r2SCAN predicts that Hf3TaP4 [P3m1] has a volume of the unit cell (Z = 1) of 139.6 Å³. SCAN predicts that BaRu2GeP [I4mm] has a volume of the unit cell of 202.8 Å³ and a number of formula units Z of 2. B3LYP gives potassium hexaboride [Pm-3m, #221] a volume of the unit cell of 75.11 Å³ and a number of formula units Z of 1. PET-OMAD-S (machine-learned potential) gives orthorhombic vanadium(V) oxide [Pmmn, #59] a volume of the unit cell of 179.8 Å³ and a number of formula units Z of 2. mBEEF gives GaAl2As3 [I-4m2, #119] a volume of the unit cell (Z = 2) of 274.7 Å³. r2SCAN predicts that NiPd6Zn2 [Fmmm, #69] has a volume of the unit cell (36 atoms) of 507.2 Å³. r2SCAN predicts that La3YO6 [C2/m] has a volume of the unit cell of 644.0 Å³ and a number of atoms in the cell of 40. HSE06 gives HfNH [F-43m] a volume of the unit cell of 121.8 Å³, a number of formula units Z of 4 and a volume per atom of 10.15 Å³. PET-MAD-S 1.6 (machine-learned potential) predicts that ordered Si0.5Ge0.5 [Imm2, #44] has a volume of the unit cell of 256.7 Å³, a number of atoms in the cell of 12 and a volume per atom of 21.39 Å³. rev-vdW-DF2 predicts that NaInBr4 [R-3m, #166] has a volume of the unit cell (hexagonal axes, 18 atoms) of 534.4 Å³. MACE-MPA-0 (machine-learned potential) predicts that Fe2Ni9Pb [P4/mmm, #123] has a volume of the unit cell (Z = 1) of 144.1 Å³. r2SCAN predicts that B2 MgTl [Pm-3m, #221] has a volume of the unit cell of 47.83 Å³ and a number of atoms in the cell of 2. r2SCAN+U predicts that SrFe2SiO5 [P4/nmm, #129] has a volume of the unit cell of 284.2 Å³ and a number of atoms in the cell of 18. RPBE gives Mg2CdZnSe4 [R-3m, #166] a volume of the unit cell (hexagonal axes) of 534.9 Å³ and a number of formula units Z of 3. PET-OMat-S (machine-learned potential) predicts that Zr2AlN3 [I4/mmm, #139] has a volume of the unit cell of 134.0 Å³, a number of formula units Z of 2 and a volume per atom of 11.16 Å³. r2SCAN predicts that Sc2PdPt [Amm2, #38] has a volume of the unit cell of 148.5 Å³ and a number of atoms in the cell of 8. LDA gives antimony sulfide [C2/m, #12] a volume of the unit cell of 457.3 Å³, a number of atoms in the cell of 20 and a volume per atom of 22.86 Å³. r2SCAN predicts that Tl4Pa5O15 [P4/mmm, #123] has a volume of the unit cell of 413.3 Å³ and a number of atoms in the cell of 24. LDA gives MgCN2 [R-3m] a volume of the unit cell (hexagonal axes, 12 atoms) of 127.6 Å³. r2SCAN+rVV10 predicts that LaPtSi [P-6m2, #187] has a volume of the unit cell of 66.63 Å³ and a number of formula units Z of 1. r2SCAN+U gives KCaMnO4 [Fdd2, #43] a volume of the unit cell of 841.7 Å³ and a number of atoms in the cell of 56. PBEsol predicts that Pd7Cu4In [P-1, #2] has a volume of the unit cell (Z = 1) of 167.9 Å³. PBEsol predicts that K2ScSbTe3S [Pm, #6] has a volume of the unit cell of 247.0 Å³ and a number of formula units Z of 1. r2SCAN+rVV10 predicts that Ti6AlSn [P-6m2, #187] has a volume of the unit cell of 136.9 Å³ and a number of atoms in the cell of 8. r2SCAN+rVV10 gives chalcopyrite CuGaSe2 [I-42d] a volume of the unit cell of 344.3 Å³, a number of formula units Z of 4 and a volume per atom of 21.52 Å³. r2SCANh gives CsBiMgSe3 [Cmcm, #63] a volume of the unit cell (Z = 4) of 787.9 Å³. r2SCAN gives Mn3CoAlGe [P4mm] a volume of the unit cell of 82.68 Å³, a number of formula units Z of 1 and a volume per atom of 13.78 Å³. PET-MAD-S 1.6 (machine-learned potential) gives BaCaZr2O6 [P4/mmm, #123] a volume of the unit cell of 143.4 Å³, a number of formula units Z of 1 and a volume per atom of 14.34 Å³. PBE+D3(BJ) predicts that SnSeTe [P6_3mc, #186] has a volume of the unit cell (6 atoms) of 164.2 Å³ and a volume per atom of 27.36 Å³. LDA predicts that Cs2Zn3N2Te [P6/mmm] has a volume of the unit cell (8 atoms) of 222.0 Å³. HSE06 predicts that Ca7SnGe16O40 [C2] has a volume of the unit cell (128 atoms) of 1475 Å³. r2SCAN predicts that Rb5LiSbAs [R3m] has a volume of the unit cell (hexagonal axes, 24 atoms) of 945.5 Å³.